Computed values

ZnAlSnSb3 (P3m1, trigonal)
functional: r2SCAN+rVV10
net magnetic moment per formula unit: 0.00 μB

RbSc3Ta2W2O16 (C2/m)
functional: HSE
net magnetic moment per formula unit: 0.00 μB

Ba2U2O7 (Imma)
functional: r²SCAN
remark: the magnetic order is undecided
net magnetic moment per formula unit: 0.00 μB

NiFeZr8Ru7Te8 (F-43m, cubic)
functional: r2SCAN+rVV10
net magnetic moment per formula unit: 0.00 μB

Sr3La2As4 (P21/c, monoclinic)
functional: r²SCAN
net magnetic moment per formula unit: 0.00 μB

K2Ba6Cr2ZrTiRu4O24 (C2/m)
functional: r²SCAN
remark: the magnetic order is undecided
net magnetic moment per formula unit: 0.00 μB

Pb5Te3I4 (P-1)
functional: r2SCAN+rVV10
net magnetic moment per formula unit: 0.00 μB

CrO(SO4) (P-1)
functional: r2SCAN+rVV10
remark: the magnetic order is undecided
net magnetic moment per formula unit: 2.00 μB

CsMnSe2 (P6222, hexagonal)
functional: r2SCAN+rVV10
net magnetic moment per formula unit: 0.00 μB

VFeSi (Amm2, orthorhombic)
functional: r²SCAN
net magnetic moment per formula unit: 0.00 μB

Fe4IrPdSi2 (P-4m2, tetragonal)
functional: HSE
remark: another spin order may be lower
net magnetic moment per formula unit: 11.29 μB

Mn4RuSiB2 (I4/mcm, tetragonal)
functional: r²SCAN
net magnetic moment per formula unit: 11.02 μB

LiMnF3 (R3c, rhombohedral)
functional: r2SCAN+U
net magnetic moment per formula unit: 0.00 μB

KI (Pm-3m)
functional: r2SCAN+rVV10
net magnetic moment per formula unit: 0.00 μB

SbH2AsO6 (P1, triclinic)
functional: r2SCAN+rVV10
net magnetic moment per formula unit: 0.00 μB

K2Nb2MoO9 (Pm)
functional: r²SCAN
net magnetic moment per formula unit: 0.00 μB

Li2FeAlO4 (C2221, orthorhombic)
functional: r2SCANh
net magnetic moment per formula unit: 0.00 μB

Cs3BiCl6 (Fm-3m, cubic)
functional: r2SCAN+rVV10
net magnetic moment per formula unit: 0.00 μB

Ta4FeGe3 (I4/mcm)
functional: r²SCAN
net magnetic moment per formula unit: 2.81 μB

CdPbBi2 (R-3m, rhombohedral)
functional: GGA-PBE
net magnetic moment per formula unit: 0.00 μB

Sr4ON2 (R-3m, rhombohedral)
functional: r2SCAN+rVV10
net magnetic moment per formula unit: 0.00 μB

Na4FeO5 (P4/n, tetragonal)
functional: r2SCAN+U
net magnetic moment per formula unit: 0.00 μB

CrFe3O6 (R3, rhombohedral)
functional: TPSS
remark: other calculations of this phase find no net moment
net magnetic moment per formula unit: 2.0 μB

Yb2Ni12P7 (P-6)
functional: rVV10
net magnetic moment per formula unit: 0.00 μB